{"compound": "PbPd2Pa2S6", "space_group": "P-1", "method": "r2SCAN meta-GGA", "density of states effective mass for electrons [mₑ]": 5.1, "effective density of states at the conduction band edge at 300 K [cm⁻³]": 2.9e+20, "energy separation to the next conduction band [eV]": 0.08, "effective mass of holes [mₑ]": 1.1, "hole density-of-states effective mass [mₑ]": 2.9, "effective density of states in the valence band at 300 K [cm⁻³]": 1.3e+20}
{"compound": "Cs2AuCl", "space_group": "Cmcm", "method": "r²SCAN+rVV10", "density of states effective mass for electrons [mₑ]": 1.4, "effective density of states at the conduction band edge at 300 K [cm⁻³]": 4e+19, "energy separation to the next conduction band [eV]": 0.81, "effective mass of holes [mₑ]": 0.52, "hole density-of-states effective mass [mₑ]": 1.0, "effective density of states in the valence band at 300 K [cm⁻³]": 2.6e+19}
{"compound": "C16H13ClFN3O2S", "space_group": "P-1", "method": "r²SCAN+rVV10", "density of states effective mass for electrons [mₑ]": 5.8, "effective density of states at the conduction band edge at 300 K [cm⁻³]": 3.5e+20, "energy separation to the next conduction band [eV]": 0.14, "effective mass of holes [mₑ]": 4.9, "hole density-of-states effective mass [mₑ]": 6.3, "effective density of states in the valence band at 300 K [cm⁻³]": 4e+20}
{"compound": "Zn2Al2S5", "space_group": "P21", "method": "r2SCAN meta-GGA", "density of states effective mass for electrons [mₑ]": 0.29, "effective density of states at the conduction band edge at 300 K [cm⁻³]": 4e+18, "energy separation to the next conduction band [eV]": 0.39, "effective mass of holes [mₑ]": 1.8, "hole density-of-states effective mass [mₑ]": 2.5, "effective density of states in the valence band at 300 K [cm⁻³]": 1e+20}
{"compound": "Rb2MnSc2Se6", "space_group": "C2/m", "method": "r²SCAN+rVV10", "density of states effective mass for electrons [mₑ]": 2.9, "effective density of states at the conduction band edge at 300 K [cm⁻³]": 1.2e+20, "gap to the next-higher conduction band in the same spin channel [eV]": 0.06, "energy offset to the CBM of the other spin channel [eV]": 0.78, "effective mass of holes [mₑ]": 0.57, "hole density-of-states effective mass [mₑ]": 0.82}
{"compound": "Fr2NaScBr6", "space_group": "Fm-3m", "method": "r²SCAN+rVV10", "density of states effective mass for electrons [mₑ]": 9.8, "effective density of states at the conduction band edge at 300 K [cm⁻³]": 7.7e+20, "energy separation to the next conduction band [eV]": 0.00, "effective mass of holes [mₑ]": 1.8, "hole density-of-states effective mass [mₑ]": 7.1, "effective density of states in the valence band at 300 K [cm⁻³]": 4.7e+20}
{"compound": "CdInSbTe", "space_group": "R3m", "method": "r²SCAN+rVV10", "density of states effective mass for electrons [mₑ]": 0.044, "effective density of states at the conduction band edge at 300 K [cm⁻³]": 2.3e+17, "energy separation to the next conduction band [eV]": 0.86, "effective mass of holes [mₑ]": 0.37, "hole density-of-states effective mass [mₑ]": 0.87, "effective density of states in the valence band at 300 K [cm⁻³]": 2e+19}
{"compound": "Ac(OH)Br2", "space_group": "P21/m", "method": "r²SCAN+rVV10", "density of states effective mass for electrons [mₑ]": 0.63, "effective density of states at the conduction band edge at 300 K [cm⁻³]": 1.3e+19, "energy separation to the next conduction band [eV]": 0.98, "effective mass of holes [mₑ]": 1.6, "hole density-of-states effective mass [mₑ]": 1.9, "effective density of states in the valence band at 300 K [cm⁻³]": 6.7e+19}
{"compound": "InVO2(SeO3)2", "space_group": "Pm", "method": "r2SCAN meta-GGA", "density of states effective mass for electrons [mₑ]": 10, "effective density of states at the conduction band edge at 300 K [cm⁻³]": 8.2e+20, "energy separation to the next conduction band [eV]": 1.02, "effective mass of holes [mₑ]": 3.2, "hole density-of-states effective mass [mₑ]": 2.9, "effective density of states in the valence band at 300 K [cm⁻³]": 1.2e+20}
{"compound": "Li2SnGeSe4", "space_group": "Cm", "method": "r²SCAN+rVV10", "density of states effective mass for electrons [mₑ]": 0.90, "effective density of states at the conduction band edge at 300 K [cm⁻³]": 2.1e+19, "energy separation to the next conduction band [eV]": 1.14, "effective mass of holes [mₑ]": 0.56, "hole density-of-states effective mass [mₑ]": 3.1, "effective density of states in the valence band at 300 K [cm⁻³]": 1.4e+20}
{"compound": "NaNdGa4S8", "space_group": "Fddd", "method": "r2SCAN meta-GGA", "density of states effective mass for electrons [mₑ]": 0.73, "effective density of states at the conduction band edge at 300 K [cm⁻³]": 1.6e+19, "energy separation to the next conduction band [eV]": 0.50, "effective mass of holes [mₑ]": 1.4, "hole density-of-states effective mass [mₑ]": 2.5, "effective density of states in the valence band at 300 K [cm⁻³]": 1e+20}
{"compound": "CsNaAgBr3", "space_group": "P21/m", "method": "r²SCAN+rVV10", "density of states effective mass for electrons [mₑ]": 0.52, "effective density of states at the conduction band edge at 300 K [cm⁻³]": 9.5e+18, "energy separation to the next conduction band [eV]": 1.95, "effective mass of holes [mₑ]": 4.0, "hole density-of-states effective mass [mₑ]": 5.1, "effective density of states in the valence band at 300 K [cm⁻³]": 2.9e+20}